| formula | space group | theory | remark | result |
|---|---|---|---|---|
| GaAl2 | I4/mmm | PET-OMAD-S (machine-learned potential) | - | unit cell volume (Z = 2) 98.75 Å³; volume per atom 16.46 Å³ |
| Ni2Cu2Zn | R-3m | HSE | - | cell volume V (hexagonal axes) 180.6 Å³; number of atoms in the cell 15 |
| Ca2BN2Cl | R-3m | r²SCAN | - | volume of the conventional unit cell (hexagonal axes, Z = 3) 315.7 Å³ |
| AgAu2In3 | P3m1 | PET-OMat-S (machine-learned potential) | doubtful: it relaxed to a cell whose proportions differ from the given one's by over 8% | cell volume V (Z = 1) 136.2 Å³; volume per atom 22.70 Å³ |
| Ba2ZrH8 | Pnma | r²SCAN | - | cell volume V 601.0 Å³; number of atoms in the cell 44 |
| ordered InAs0.25P0.25Sb0.5 | I-4 | LDA | - | volume of the unit cell (16 atoms) 468.3 Å³ |
| WMn2B4 | Immm | r²SCAN | - | unit cell volume (Z = 2) 119.6 Å³ |
| hexagonal NiSe | - | LDA | - | unit cell volume (4 atoms) 57.24 Å³ |
| BaFeNiAs2 | I-4m2 | GGA-PBE | - | cell volume V (Z = 2) 204.9 Å³; volume per atom 20.49 Å³ |
| ordered Ge0.4Si0.6 | Cm | GGA-PBEsol | - | unit cell volume (20 atoms) 420.7 Å³; volume per atom 21.03 Å³ |
| TlBO2 | Pnma | r2SCAN+rVV10 | - | unit cell volume 237.4 Å³; number of atoms in the cell 16; volume per atom 14.84 Å³ |
| wurtzite GaN | - | r2SCAN+rVV10 | - | unit-cell volume 45.43 Å³; number of formula units Z 2 |
| Zr2VMn | R-3m | GGA-PBEsol | - | unit-cell volume (hexagonal axes) 200.1 Å³; number of formula units Z 3 |
| Li4MgPt2Zn | P-4m2 | r²SCAN | - | unit cell volume 114.8 Å³; number of formula units Z 1; volume per atom 14.35 Å³ |
| Ta2Al | I4/mmm | r2SCAN+SOC | - | unit cell volume 103.7 Å³; number of formula units Z 2 |
| BaLa2CuO5 | I4/mcm | r²SCAN | - | conventional cell volume 550.4 Å³; number of atoms in the cell 36 |